Compound	Symmetry	Method	Result
LiFe2VS4	Fmm2	r2SCAN+rVV10	unit cell volume (Z = 4) 632.0 Å³; volume per atom 19.75 Å³
rhombohedral Zn3FeCr8S16	R3m	DFT (r2SCAN)	unit cell volume (hexagonal axes) 1495 Å³; number of formula units Z 3
hexagonal Zn2Ag3In3	P-6m2	DFT (PBE)	conventional cell volume 161.8 Å³; number of formula units Z 1
monoclinic TaNbPdSe6	Cm	rVV10	conventional cell volume (18 atoms) 414.3 Å³
hexagonal barium monotelluride (BaTe)	P6_3/mmc	r2SCAN+rVV10	conventional cell volume (Z = 2) 171.6 Å³
orthorhombic Zr(O2)(SO4)	Pnma	DFT (r2SCAN)	volume of the conventional unit cell 444.5 Å³; number of formula units Z 4
MgAu3	Pm-3m	SCAN	cell volume V (4 atoms) 66.92 Å³
monoclinic YAl3O6	C2/m	MACE-MPA-0 (machine-learned potential)	unit cell volume (Z = 2) 233.1 Å³
orthorhombic Zr5Si2SbO	Cmcm	DFT (r2SCAN)	unit cell volume 639.0 Å³; number of atoms in the cell 36
tetragonal TiZn	P4/mmm	DFT (PBEsol)	unit cell volume (2 atoms) 29.69 Å³
tetragonal TiPdAu	I4mm	HSEsol	volume of the conventional unit cell (Z = 2) 92.62 Å³
tetragonal CaCu2Ge2	I4/mmm	DFT (PBEsol)	conventional cell volume (10 atoms) 169.5 Å³
hexagonal Sc5Ga3Al	P6_3/mcm	DFT (r2SCAN)	unit cell volume (18 atoms) 354.6 Å³
rhombohedral Sr3Lu4O9	R3	PBEsol+D3(BJ)	volume of the conventional unit cell (hexagonal axes, Z = 3) 714.9 Å³
W2MoS4Se2	P3m1	PBE+D3(BJ)	volume of the unit cell 163.0 Å³; number of atoms in the cell 9; volume per atom 18.12 Å³
rhombohedral Hf2In4C5	R-3m	DFT (r2SCAN)	unit cell volume (hexagonal axes, Z = 3) 498.3 Å³